K₂Na(CO₃)(HCO₃)·2H₂O [Pnma], (0 1 1) facet, top layer OH, then H, from the bulk band edges by DFT-HSE06 -> VBM depth below vacuum 5.90 eV
Pd-Au-Zn compound Pd₄Au₄Zn [I4/mmm] by DFT-r2SCAN -> ratio of absorption cross-section to particle volume for a small sphere suspended in water at wavelengths of 400 to 700 nm 20 μm²/μm³, ratio of absorption cross-section to particle volume for a small sphere suspended in water at wavelengths of 700 to 1350 nm 5.3 μm²/μm³
scandium indium sulfide Sc₂InS₄ [Fd-3m] by DFT-HSE06 -> calculated band-gap energy 0.00 eV
lead cadmium oxide PbCd₂O₄ [Pbam] by DFT-r2SCAN -> effective mass of holes in the a direction 1.2 m_e, effective mass of holes in the c direction 3.0 m_e, mh* along b 18 m_e
Cs₂IrBrCl₅ [I4mm] by r²SCAN+rVV10 -> electron mass m* in the basal (ab) plane 16 m_e, electron effective mass along the c axis 14 m_e
thallium zirconium telluride Tl₄ZrTe₄ [C2/m], (1 1 0) facet, thickness t = 8.1 Å by r²SCAN+rVV10 -> VBM depth below vacuum 4.68 eV
amorphous Ge40Sb9Te51 by r²SCAN+rVV10 (remark: a learned potential made the glass) -> volumetric mass density 5.622 g cm⁻³, E 28.775 GPa, CN_avg 2.954, average nearest-neighbor bond length 2.747 Å, ΔE_form 0.053 eV per atom
rubidium silver zirconium telluride RbAgZrTe₃ [P2₁/m] by r²SCAN+rVV10 -> E above hull 0.0 meV/atom, cohesive energy (E_coh) 3.87 eV per atom, ρ_calc 5.76 g cm⁻³, spin-orbit-corrected formation energy per atom -0.948 eV per atom